## Ba1 Ga2 S6 Si1 (space group P1)
r2SCAN+rVV10, for one domain at 0 K results
absolute c-axis piezoelectric strain coefficient d33: 1.2 pC/N

## NaPbF3 (space group P63)
r2SCAN, for one domain at 0 K results
absolute c-axis piezoelectric strain coefficient d33: 19.9 pC/N

## SrCa3Sb2O (space group Imm2)
r2SCAN, for one domain at 0 K results
absolute c-axis piezoelectric strain coefficient d33: 25.6 pC/N

## Nb1 O4 Rb3 (space group Pmn21)
r2SCAN, for one domain at 0 K results
absolute c-axis piezoelectric strain coefficient d33: 45.0 pC/N

## Li2AgBiBr6 (space group C2)
r2SCAN+rVV10, for one domain at 0 K results
absolute c-axis piezoelectric strain coefficient d33: 0.0 pC/N

## Ga2TeS2 (space group I41md)
r2SCAN+rVV10, for one domain at 0 K results
absolute c-axis piezoelectric strain coefficient d33: 2.6 pC/N

## P2 Rb1 S6 Sb1 (space group P21)
r2SCAN+rVV10, for one domain at 0 K results
absolute c-axis piezoelectric strain coefficient d33: 0.0 pC/N